Computed values

Crystal  Symmetry  Case  Method  Remark  Result
KIn4Br5  I4/m  -  r2SCAN+rVV10  -  calculated bandgap 1.8 eV
Sr3CoTi2O9  P-3m1  -  r2SCAN+U shifted to the HSE06 gap  -  calculated absorption edge offset above Eg 0.45 eV; direct absorption edge (α = 10 μm⁻¹) 2.81 eV; α_dir(589 nm) 0.00 per μm; ideal solar conversion efficiency of a 0.5 micron thick PV cell without phonon-assisted absorption 10.3 %
RaSrCaMoO6  F-43m  -  HSE06  -  calculated direct band gap 3.49 eV; calculated band gap with SOC 3.44 eV; calculated Eg^dir (with SOC) 3.49 eV
NiCoO2  R-3m  at the lattice parameters of PtCoO2  r²SCAN  -  lowest zone-center optical phonon frequency (negative if imaginary) 163.0 cm^-1
Mg2InSbN4  Pmn2_1  -  r2SCAN with spin–orbit coupling  -  900 K conductivity-to-relaxation-time ratio (undoped) 0.00070 ×10¹⁸ per Ω m s
Zn2TeS  P-4m2  at a temperature of 300 K  r²SCAN  -  median MFP of heat-carrying phonons 160 nm; median speed of heat-carrying phonons 2.2 km/s; τ_median of heat-conducting phonons 75 ps
Cd3NpO6  R-3  -  r²SCAN  -  hull distance 0.0 meV/atom; cohesive energy per atom 4.45 eV per atom; ρ_calc 7.75 g/cm3; SOC-corrected formation energy -2.016 eV per atom
La3Cu4In7  C2/m  -  r²SCAN  -  La 5d PDOS at EF (states/eV/La atom) 0.81; La 4f PDOS at EF (states/eV/La atom) 0.077; Cu 3d PDOS at EF (states/eV/Cu atom) 0.11; In 5s PDOS at EF (states/eV/In atom) 0.045; In 5p PDOS at EF (states/eV/In atom) 0.35
SrCrO(AsO4)  C2/c  -  r2SCAN+U shifted to the HSE06 gap  -  n(0) 1.89; high-frequency dielectric constant ε∞ 3.58; refractive index at 589 nm 1.93; Δn(λ → ∞) 0.155; birefringence at 589 nm 0.171; constringence 29
Li4MoO5  P-1  Br_O (site 2 of 5), 1 out of 20  DD-PBE0  -  calculated occupied-unoccupied gap 3.010 eV; M_tot per cell 1 μB
RhPd8  I4/mmm  -  PBEsol  -  N(E) within ~0.4 eV of EF 1.754 states/eV per atom
La2CuAlS5  Cmc21  -  r2SCAN with spin–orbit coupling  -  900 K conductivity-to-relaxation-time ratio (undoped) 0.0014 ×10¹⁸ per Ω m s
Na2NiS2  Cmc2_1  -  HSE06  -  calculated bandgap 2.4 eV
SrAgSF  P4/nmm  La_Sr, in the growth regime where the defect forms most readily  r2SCAN with HSE06 band edges  further charges may be stable; The perfect crystal gains by a distortion that a defect or a carrier set off in another calculation, so it is probably unstable at 0 K, and these numbers are for the undistorted form  formation energy at the VBM for charge state +1 -0.98 eV; formation energy at the VBM for charge state 0 1.32 eV
K2LiZnF6  Fm-3m  -  r²SCAN  -  ε2^inter(3 eV) 1.7; ε2^inter(5 eV) 0.00
CsRbOs2O8  C2/m  -  r2SCAN+rVV10  -  site-projected magnetic moment of Os 0.31 μB
CrPt6Cu  P4/mmm  -  r²SCAN  -  slope of ln(magnetic moment) vs. ln(volume) 1.10; bulk modulus −V(∂P/∂V) 239 GPa
CaNbIr2Al  I-4m2  Ge_Al, 1 out of 5  OFR2  -  N(E) within ~0.4 eV of EF 0.727 states/eV per atom
Co3GaAl2In  C2/m  (001)-plane biaxial strain: -3%  PBEsol  -  longest Ga–neighbour distance in the first coordination sphere 2.455 Å; (001) out-of-plane strain 2.050 %
HfWSi  Pnma  Ga substituting for W, 1 in 8  r²SCAN  -  N(E) within ~0.4 eV of EF 0.381 states/eV per atom
α-NiMoO4  C2/m  at a temperature of 600 K  r2SCAN+U  -  third-order anharmonic force in classically sampled thermal configurations as a percent of the harmonic force 20; Γ_4ph as a percentage of Γ_total for heat-carrying phonons 14; 100 × κC/(κP + κC) 24
Hf3IrAl3Si2  P-62m  -  r²SCAN  -  ΔHf -0.8 eV per atom
KNaTiF6  P312  -  r²SCAN  -  average Bader volume of K 20.7 Å^3; average Bader volume of Na 8.2 Å^3; average Bader volume of Ti 6.5 Å^3; average Bader volume of F 17.4 Å^3
YGe3(010) (Cmcm)/NdHg(110) (Pm-3m)  -  -  r2SCAN+rVV10  -  work of separation per unit area 2.43 J/m^2; closest atomic contact across the interface 2.76 Å
Na3AlF6  P21/c  -  r2SCAN0  -  calculated direct band gap 10.89 eV
AgHg2GaS4  I-42m  -  r2SCAN+rVV10  -  calculated direct band gap 0.53 eV
Ag2AsPS4  P1  -  r2SCAN+rVV10 shifted to the HSE06 gap  -  direct absorption edge (α = 1 μm⁻¹) 2.93 eV; calculated absorption edge offset above Eg 0.18 eV; direct absorption edge (α = 10 μm⁻¹) 3.08 eV; α_dir(589 nm) 0.00 per μm; ideal solar conversion efficiency of a 0.5 micron thick PV cell without phonon-assisted absorption 5.1 %
alpha-TiNI  Pmmn  valence-band holes  r2SCAN with spin–orbit coupling  The undoped crystal's own electrons and holes change the coefficient by 10 μV/K or more up to 10¹⁹ per cm³ at 300 K, up to 10²⁰ at 600 K and up to 10²⁰ at 900 K, and the second set's often at heavier doping and lower temperature too. Those values, of which some even have their sign reversed, hang on the gap, and on giving electrons and holes the same relaxation time. r2SCAN usually makes a gap too narrow. HSE06 gives these bands a gap of 0.47 eV  S (900 K, doping 1e+18 cm⁻³) 26 μV/K; S (900 K, doping 1e+19 cm⁻³) 43 μV/K; S (900 K, doping 1e+20 cm⁻³) 163 μV/K; S (900 K, doping 1e+21 cm⁻³) 151 μV/K
Ag6RuF12  R-3  -  r²SCAN  -  Δa/a (%) per 1% ΔV/V 0.27; % change in c per 1% change in cell volume 0.46
Ca3LaMg8  R3m  -  r²SCAN  -  bare plasma frequency ωpl 3.14 eV; root mean square (RMS) electron velocity on the Fermi surface 4.13 ×10⁵ m/s; bulk resistivity × electron mean free path 21.9 ×10⁻¹⁶ Ω m²; smallest principal plasma frequency 3.04 eV; highest plasma frequency ωp in any direction 3.19 eV; ρλ product along the best axis 20.8 ×10⁻¹⁶ Ω m²
Ca2MgAl  P4/mmm  -  r²SCAN  -  average volume per atom 28 Å³/atom
Sn2O(SO4)  P-421c  Li on Sn's site, site 8e at 0.02 0.29 0.76, in the growth that favours it most  r2SCAN with HSE06 band edges  -  defect formation enthalpy with the Fermi energy at midgap -0.66 eV